Formula, Space group, Theory, Remark, Result
Cr2HfN, Immm, PBEsol, doubtful, volume of the unit cell 202.0 Å³; number of atoms in the cell 16
Cr3MoO12, Cmmm, PET-OMat-S (machine-learned potential), -, volume of the unit cell 419.4 Å³; number of formula units Z 2
In2GaP3, P3m1, MACE-MPA-0 (machine-learned potential), -, volume of the unit cell 297.7 Å³; number of formula units Z 2
HfTi3O8, P2/m, LDA, -, volume of the unit cell (12 atoms) 127.1 Å³
TiCa3N3, Cmcm, PBEsol, -, volume of the unit cell 452.7 Å³; number of formula units Z 4; volume per atom 16.17 Å³
Ca2PbTe3, Immm, r²SCAN, -, volume of the unit cell (Z = 2) 401.6 Å³; volume per atom 33.47 Å³
Hf3GeN, Cmcm, r²SCAN, -, volume of the unit cell (20 atoms) 321.6 Å³
A15 GaNb3, -, r²SCAN, -, volume of the unit cell (8 atoms) 137.7 Å³